compound & symmetry & system & functional & remark & result & experimental value \\
\hline
La2PtZn3 & Pmm2 & - & DFT-r2SCAN & - & unscreened free-carrier plasma energy ħω_p 3.58 eV; minimum unscreened ħω_p over polarizations 2.98 eV; lowest bulk plasmon energy 12.16 eV; plasmonic quality factor −ε$_{1}$/ε$_{2}$ at 633 nm 0.89; absorptance averaged over the solar spectrum in the opaque limit 33 %; visible light transmittance of a 10 nm film 39 % & - \\
Ta4CoAs & I422 & - & DFT-r2SCAN & - & electronic density of states N(E$_{F}$) with SO coupling 0.32 per eV per atom & - \\
Mg$_{2}$Au$_{2}$Ag & No. 127 & neutral Au on the Mg site (Au$_{Mg}$), 30-atom cell & DFT (LDA) & - & electronic density of states near the Fermi level (within about 0.4 eV) 0.294 states/eV per atom & - \\
Ir3Fe3Pd & Cmcm & at 6 GPa & DFT-PBEsol & - & atomic volume 13 Å^3/atom & - \\
ThRh$_{3}$ & No. 221 & - & SCAN & - & enthalpy of formation -0.7 eV atom⁻¹ & formation enthalpy -321.7 kJ/mol, or -0.8335 eV/atom (cubic, 298 K) \\
CdS$_{2}$O$_{7}$ (cadmium pyrosulfate) & No. 14 & - & r2SCAN shifted to the HSE06 gap & - & refractive index in the long-wavelength limit 1.60; ε$_{inf}$ 2.57; index of refraction at 589 nm 1.61; zero-frequency electronic birefringence Δn(0) 0.008; optical anisotropy Δn (589 nm) 0.008; Abbe coefficient 72 & - \\
Na$_{3}$Eu$_{2}$(BO$_{3}$)$_{3}$ & No. 38 & - & DFT-r2SCAN & - & enthalpy of formation -2.7 eV atom⁻¹ & - \\
OsSi$_{2}$ (osmium disilicide) & No. 12 & - & DFT-PBEsol & - & bulk modulus B 219 GPa & - \\
SrAg5Se4 & Immm & - & DFT-r2SCAN & - & imaginary part of the dielectric constant due to interband transitions at 0.5 eV 18; imaginary part of the dielectric constant due to interband transitions at 0.75 eV 6.5; imaginary part of the dielectric constant due to interband transitions at 1 eV 4.4; imaginary part of the dielectric constant due to interband transitions at 1.25 eV 2.8; imaginary part of the dielectric constant due to interband transitions at 1.5 eV 2.7; imaginary part of the dielectric constant due to interband transitions at 2 eV 2.0 & - \\
Ba2Zn3Al4Ge & P-4m2 & - & DFT-r2SCAN & - & imaginary part of the dielectric constant due to interband transitions at 0.5 eV 83; imaginary part of the dielectric constant due to interband transitions at 0.75 eV 50; imaginary part of the dielectric constant due to interband transitions at 1 eV 27; imaginary part of the dielectric constant due to interband transitions at 1.25 eV 17; imaginary part of the dielectric constant due to interband transitions at 1.5 eV 19; imaginary part of the dielectric constant due to interband transitions at 2 eV 22 & - \\
PbU$_{3}$O$_{8}$ & No. 2 & - & r2SCAN+U & - & μ$_{0M}$ 0.28 T & - \\
orpiment (As2S3) & P21/c & at 600 K & r2SCAN+rVV10 & - & κ$_{ph}$ ∥ a 1.4 W/(m K); κ$_{L}$ along b 0.50 W/(m K); LTC along the c-axis 2.9 W/(m K) & - \\
Os(0001) in contact with Sc$_{2}$Si$_{2}$O$_{7}$(111) & - & - & r2SCAN+rVV10 & this method failed a lab check: a work of adhesion's change between two substrates & work of interfacial separation per unit area 1.43 J/m2; work of adhesion (lesser of the work of separation and twice the metal surface energy) 1.43 J/m2; contact angle (CA) 127 ° & - \\
Td-tantalum iridium tetratelluride & - & - & DFT-HSE06 & - & calculated band gap including spin-orbit coupling 0.00 eV & - \\
Nb3O7F & Cmmm & - & r2SCAN shifted to the HSE06 gap & - & calculated offset of the absorption onset above the band gap 1.22 eV; photon energy at which the direct absorption coefficient reaches 10 μm⁻¹ 3.49 eV; direct absorption coefficient at 589 nm 0.00 per μm; ideal PCE at 0.5 μm absorber thickness (direct transitions only) 1.1 % & - \\
CuGaS$_{2}$ (copper thiogallate) & No. 31 & - & HSE06 with spin–orbit coupling & - & ratio of electrical conductivity to relaxation time at 600 K without doping 0.0035 ×10¹⁸ per Ω m s; ratio of electrical conductivity to relaxation time at 900 K without doping 0.063 ×10¹⁸ per Ω m s & - \\
LaYAgGa & No. 216 & - & DFT-r2SCAN & - & R(450 nm) 55 %; R(550 nm) 52 %; R(633 nm) 50 %; R(650 nm) 51 % & - \\
CrB-type YbSi & - & - & DFT-r2SCAN & - & atomic volume 22 Å^3/atom & - \\
ZrO2 & P42/nmc & Tb on Zr's site & r2SCAN with HSE06 band edges & 4f levels left out & (1+/1-) charge transition level above the VBM 1.11 eV; (1+/1-) charge transition level below the CBM 4.60 eV & - \\
CaAu$_{2}$Ga$_{2}$ & No. 139 & - & DFT-r2SCAN & - & electronic DOS at the Fermi energy 0.44 per eV per atom & - \\
Zn3BeS4 & I-42m & N on S's site & r2SCAN with HSE06 band edges & further charges may be stable & (1+/1-) charge transition level above the VBM 0.51 eV; (1+/1-) charge transition level below the CBM 3.49 eV & - \\
NaBa$_{4}$Pu$_{3}$O$_{12}$ & No. 12 & - & DFT-HSE06 & - & calculated E$_{g}$^dir 2.74 eV & - \\
CdZn4Se5 & P3m1 & - & DFT-r2SCAN & - & E_above_hull 20 meV atom⁻¹; cohesive energy (E$_{coh}$) 2.77 eV atom⁻¹; D$_{calc}$ 5.34 g/cm^3 & - \\
Ba$_{2}$PtAu$_{3}$Ga$_{4}$ & No. 115 & - & DFT-r2SCAN & - & ρλ figure of merit along the worst transport axis 32.0 ×10⁻¹⁶ Ω m² & - \\